DFT results

We ran r2SCAN+rVV10 on C8H12CoN2O4S in Pmc21 and found that its m_h* (∥ c) is 3.9 mₑ and its hole effective mass along b is 13 mₑ.
When Na4CoO4 in P-1 is calculated with r2SCAN+U, the hole effective mass m_h* at 11° to the [11−1] axis is 2.9 mₑ and the m* of holes at 25° from the a-axis is 17 mₑ.
We ran r2SCAN+rVV10 on AcTlOBr2 in P4/nmm and found that its m_h (∥ ab) is 0.47 mₑ.
When BiCaLi in P-62m is calculated with r2SCAN+rVV10, the m_h (∥ ab) is 0.65 mₑ and the m_h* (∥ c) is 0.19 mₑ.